crystal & symmetry & system & experimental value & theory & calculated band gap [eV] \\
\hline
antifluorite Mg$_{2}$Si & - & on the r2SCAN structure & band gap 0.78 eV (antifluorite, indirect, extrapolated to 0 K, electrical measurements) & mTASK & 0.88 \\
BiAlO3 & Pmc21 & - & - & HSE & 3.60 \\
monoclinic MgZnW$_{2}$O$_{8}$ & P2 & - & - & GW (G0W0@PBE) & 4.70 \\
orthorhombic La$_{4}$PdSi$_{3}$ & Pmm2 & - & - & HSE & 0.00 \\
monoclinic Li$_{2}$CdSiS$_{2}$Se$_{2}$ & Cc & +0.75% biaxial strain in the (001) plane & - & HSE & 2.99 \\
2H-TaS$_{2}$ & - & +3% uniaxial strain along [11-20], other dimensions held & - & HSE06+D3(BJ) & 0.00 \\
trigonal SrSnF$_{6}$ & P312 & - & - & MS0 & 6.35 \\
příbramite (CuSbSe$_{2}$) & Pnma & - & optical gap 1.05 eV (orthorhombic, single crystal, solvothermally grown) & HSE & 1.21 \\
orthorhombic Sc$_{2}$TiO$_{5}$ & Pmmn & - & - & r²SCAN+rVV10 & 3.97 \\
ZrIrBi & F-43m & - & - & HSE & 0.93 \\
C14H12CoN8 & P-1 & - & - & r²SCAN+rVV10 & 1.40 \\
trigonal Ba$_{5}$TaSb$_{3}$O$_{15}$ & P3m1 & on the lattice of Sr5TaSb3O15 & - & HSE & 2.91 \\
BeTe & F-43m & +6.75% shear strain between [110] and [001] & unstrained BeTe (zinc blende, F-43m): band gap 2.8 eV (300 K, indirect, optical reflection) & HSE & 2.31 \\
tetragonal Mg$_{2}$NF & I4$_{1}$/amd & - & - & r²SCAN & 2.91 \\
CsLiS & P4/nmm & - & - & DD-r²SCANH & 4.43 \\
trigonal Ba$_{3}$SrTa$_{2}$O$_{9}$ & P$\bar{3}$m1 & - & - & TPSS & 3.63 \\